Calculated properties

Task: estimate the DFT (LDA) result for a two-dimensional crystal of monoclinic Mo3S2Se4 (space group Cm) (2 layers) (remark: doubtful).
Answer: surface electron affinity 4.10 eV

Task: estimate the DFT (r2SCAN) result for tetragonal TaYBa2O6 (space group I4/m).
Answer: volume 15.1 Å³/atom

Task: estimate the HSE06+SOC result for positive charge carriers (holes) in monoclinic AlAsS3 (space group C2/m).
Answer: Seebeck coefficient at 900 K (doping 1e+18 per cm³) 741 μV/K, Seebeck coefficient at 900 K (doping 1e+19 per cm³) 542 μV/K, Seebeck coefficient at 900 K (doping 1e+20 per cm³) 344 μV/K and Seebeck coefficient at 900 K (doping 1e+21 per cm³) 150 μV/K

Task: estimate the r2SCAN+rVV10 with HSE06 band edges result for P21/c Ca3WO6(10-1) on P31c Ge3N4(10-10).
Answer: valence offset (film less substrate) -2.18 eV and conduction offset (film less substrate) -1.38 eV

Task: estimate the DFT (r2SCAN) result for rhombohedral Al7Au3Ca (space group R-3c).
Answer: colour CIELAB (L*) 80, colour CIELAB (a*) 2, colour CIELAB (b*) -2 and colour CIELAB (C*) 3

Q: What does r2SCAN+SOC give for orthorhombic Bi2Sr4S (space group Cmce)?
A: The valence spin splitting is 0.00 meV, the valence spin splitting coefficient α is 0.00 eV Å, the conduction spin splitting is 0.00 meV and the conduction spin splitting coefficient α is 0.00 eV Å.

Task: estimate the DFT (r2SCAN) result for tetragonal Sn2IrBaGe (space group I4mm).
Answer: formation energy -0.58 eV/atom

Q: What does DFT (r2SCAN) give for hexagonal SnIr2B (space group P-62m)?
A: The volume is 15.0 Å³/atom.